Simulation summary

Calculations on Sc3GaO6 in Cmc21 with r²SCAN yield a K_0 of 173 GPa.
Calculations on Cu1 La4 Rh1 in P21/m with r²SCAN yield a stiffness coefficient c11 of 52.8 GPa, a stiffness coefficient c12 of 22.4 GPa, a stiffness coefficient c13 of 30.7 GPa, a stiffness coefficient c22 of 51.1 GPa, a stiffness coefficient c23 of 21.6 GPa and a stiffness coefficient c33 of 77.8 GPa.